Q: What does PBE give for Pb2BiTaO6 in Fm-3m?
A: The unit cell volume is 635.2 Å³ and the number of formula units Z is 4.